Calculated properties

According to r²SCAN, pyrochlore Er2Ti2O7 has a cell volume V (Z = 8) of 1008 Å³.